With r2SCAN+U, we obtain for LiFeO2 [C2/m] a unit cell volume (Z = 4) of 142.1 Å³.
With PBE, we obtain for CaBe2B2N4 [P4/m] a unit cell volume (Z = 2) of 136.6 Å³ and a volume per atom of 7.590 Å³.
Calculations on SrCaCuN [Cmcm, #63] with PBEsol yield a unit cell volume (Z = 4) of 330.5 Å³ and a volume per atom of 20.66 Å³.
Calculations on Ta$_3$TiC$_4$ [Pmmm, #47] with SOGGA yield a unit cell volume of 85.28 Å³, a number of formula units Z of 1 and a volume per atom of 10.66 Å³.